DFT results

## tetragonal hafnium tin oxide (Hf₃SnO₈) in P-4m2, no. 115
GGA-PBEsol results
formation energy from the elements: -3.14 eV per atom

## amorphous Co₀.₇₄Zr₀.₁₁Al₀.₁Si₀.₀₅
r²SCAN results
remark: a learned potential made the glass
harmonic cV at 500 K: 0.418 J g⁻¹ K⁻¹
harmonic cV at 600 K: 0.422 J g⁻¹ K⁻¹

## monoclinic strontium cobalt ruthenium oxide (Sr₆CoRu₂O₁₂) in C2/m, no. 12, at 300 K
r²SCAN+U results
lattice thermal conductivity κL: 3.1 W/(m·K)
lattice thermal conductivity without isotope scattering: 3.1 W/(m·K)
polycrystalline lattice thermal conductivity (100 nm grain size): 2.4 W/(m·K)
phononic thermal diffusivity: 1.2 mm²/s
isochoric heat capacity Cv: 2.49 MJ/(m³ K)
mode-heat-capacity-weighted average anharmonic linewidth as a percentage of frequency: 3.1

## tetragonal magnesium sodium tin sulfide (MgNa₂SnS₄) in P-42m, no. 111
DFT-LDA results
calculated minimum direct band gap: 1.544 eV